Calculated properties

When Ti5CrRh4 (P4/mmm) is calculated with GGA-PBEsol, the volume per atom is 14.2 Å³ per atom. We ran r²SCAN on tetragonal Ag$_{2}$MgGeO$_{4}$ (I$\bar{4}$, #82) and found that its high-frequency dielectric constant is 4.13, its ionic dielectric constant is 5.59, its refractive index is 2.03, its birefringence is 0.048, its sub-gap reflectivity R is 0.116 and its electronic dipole polarizability is 13.4 Å³ per formula unit. We ran r²SCAN on Y2Ga2Sn (P4/mbm) and found that its reflectance dip wavelength is 400 nm and its reflectance at the dip is 51 %. We ran r²SCAN on Sr4IrAg (C2/c) and found that its distance between the nearest strontium and iridium atoms is 3.07 Å and its distance between the nearest strontium and silver atoms is 3.30 Å. When monoclinic SrVO$_{3}$ (P2$_{1}$/m, #11) (T/K = 300) is calculated with r²SCAN+U, the 50% thermal conductivity accumulation frequency is 59 cm-1 and the 90% thermal conductivity accumulation frequency is 294 cm-1. We ran r²SCAN + SOC on half-Heusler CaAuBi (remark: The undoped crystal's own electrons and holes change the coefficient by 10 μV/K or more up to 10²⁰ per cm³ at 300 K, up to 10²⁰ at 600 K and up to 10²⁰ at 900 K, and the second set's often at heavier doping and lower temperature too. Those values, of which some even have their sign reversed, hang on the overlap, and on giving electrons and holes the same relaxation time. r2SCAN can close a real gap. HSE06 gives these bands no gap) and found that its intrinsic conductivity per unit relaxation time (σ/τ) at T = 300 K is 67 ×10¹⁸ per Ω m s, its intrinsic conductivity per unit relaxation time (σ/τ) at T = 600 K is 67 ×10¹⁸ per Ω m s and its intrinsic conductivity per unit relaxation time (σ/τ) at T = 900 K is 69 ×10¹⁸ per Ω m s. We ran r²SCAN+rVV10 with HSE06 band edges on P63/mmc PtSb(10-11) on P63/mmc YCuO2(10-10) (remark: this method failed a lab check: a barrier's change between two metals on one substrate) and found that its electron barrier height is 2.29 eV and its hole barrier height is 1.64 eV. We ran r²SCAN + SOC on tetragonal Co$_{2}$NiInC (P4/mmm, #123) and found that its magnetocrystalline anisotropy constant is -0.50 MJ/m³ and its anisotropy energy E$_{ani}$ is -0.087 meV per magnetic atom. We ran r²SCAN on hexagonal Ba$_{2}$Mg$_{2}$CuP$_{3}$ (P6$_{3}$/mmc, #194) and found that its high-frequency dielectric constant is 8.69, its ionic dielectric constant is 7.85, its refractive index is 2.95, its birefringence is 0.218, its sub-gap reflectivity R is 0.244 and its electronic dipole polarizability is 33.6 Å³ per formula unit. We ran r²SCAN on Ca(N3)2 (Fddd) and found that its D$_{calc}$ is 2.24 g cm⁻³, its formation energy with respect to competing phases is 86 meV/atom and its atomisation energy per atom is 4.60 eV atom⁻¹. In experiments on it, the density is 2.2 g/cm³. When tetragonal Ba$_{2}$SrSnN (P4/mmm, #123) is calculated with r²SCAN+rVV10, the local magnetic moment on Ba is 0.03 μB, the local magnetic moment on Sn is 0.24 μB and the local magnetic moment on N is 0.31 μB. We ran r²SCAN+rVV10 with HSE06 band edges on a rhombohedral CaCN$_{2}$(11$\bar{2}$0)/cubic GaAs(110) heterostructure and found that its band offset VBM(CaCN$_{2}$) − VBM(GaAs) is -1.98 eV and its band offset CBM(CaCN$_{2}$) − CBM(GaAs) is 1.57 eV. When monoclinic Ag$_{2}$Mg$_{3}$F$_{8}$ (C2/m, #12) is calculated with r²SCAN, the average QTAIM atomic volume of Ag is 21.4 Å³, the average QTAIM atomic volume of Mg is 4.5 Å³ and the average QTAIM atomic volume of F is 14.8 Å³. When orthorhombic Co$_{6}$AgRu$_{2}$Al$_{6}$ (Fmmm, #69) is calculated with r²SCAN, the total magnetic moment per atom is 0.56 μB per atom. When monoclinic Cu$_{2}$TiF$_{8}$ (C2/m, #12) is calculated with r²SCAN+U, the energy above the ground-state hull is 45 meV/atom and the D$_{calc}$ is 4.17 g cm⁻³. When AgInS2 (Pna21) (at 300 K) is calculated with r²SCAN, the frequency at 50% cumulative lattice thermal conductivity for 100 nm grains is 28 cm-1 and the frequency at 90% cumulative lattice thermal conductivity for 100 nm grains is 95 cm-1. When cubic MnO(100) with a monoclinic CuAl(001) overlayer is calculated with r²SCAN+rVV10 with HSE06 band edges (remark: this method failed a lab check: a barrier's change between two metals on one substrate), the electron barrier height is 0.61 eV and the hole barrier height is 2.40 eV. We ran DD-RSH-CAM on a N-site vacancy in orthorhombic ZnAlON (Pmc2$_{1}$, #26) (remark: further charges may be stable) and found that its charge-state transition level (+/3+) referenced to the VBM is 1.33 eV, its charge-state transition level (+/3+) under the CBM is 3.13 eV, its charge-state transition level (0/+) referenced to the VBM is 4.11 eV, its charge-state transition level (0/+) under the CBM is 0.35 eV, its charge-state transition level (−/0) referenced to the VBM is 4.39 eV and its charge-state transition level (−/0) under the CBM is 0.07 eV. We ran r²SCAN+rVV10 on orthorhombic CsPdH (Cmcm, #63) and found that its electron DOS mass m$_{de}$ is 1.8 m_0, its effective density of states at the conduction band edge at 300 K is 5.9e+19 per cm³, its E$_{CB2}$ − E$_{CB1}$ is 1.38 eV, its m$_{h}$* is 1.7 m_0, its m$_{h}$* (DOS) is 13 m_0 and its VB effective density of states at 300 K is 1.2e+21 per cm³. When trigonal Hf$_{4}$S$_{2}$Se$_{5}$Te (P3m1, #156) is calculated with r²SCAN+D3(BJ), the volume per atom is 25.0 Å³ per atom. We ran r²SCAN+rVV10 on the rock-salt KF(100)/orthorhombic Sc$_{2}$S$_{3}$(001) interface and found that its separation work is 0.678 J/m2, its shortest distance across the interface is 2.00 Å and its interfacial dipole energy is -2.53 eV. When S on F's site in Ca5(BO3)3F (Cm) is calculated with HSE06 (remark: further charges may be stable), the charge-state transition level (−/+) referenced to the VBM is 1.73 eV and the charge-state transition level (−/+) under the CBM is 4.31 eV. We ran r²SCAN+rVV10 on non-crystalline Si$_{21}$Sb$_{15}$Te$_{64}$ (remark: a learned potential made the glass; this method failed its lab check; its conductivities tend to be low) and found that its Allen–Feldman thermal conductivity κ$_{AF}$ at 300 K is 0.119 W/(m·K) and its thermal diffusivity at 300 K is 0.109 mm²/s. We ran HSE06 + SOC on p-type carriers in rhombohedral Zn$_{2}$TeSe (R3m, #160) and found that its Seebeck coefficient (1e+18 cm⁻³ doping, 600 K) is 483 μV/K, its Seebeck coefficient (1e+19 cm⁻³ doping, 600 K) is 290 μV/K, its Seebeck coefficient (1e+20 cm⁻³ doping, 600 K) is 132 μV/K and its Seebeck coefficient (1e+21 cm⁻³ doping, 600 K) is 47 μV/K.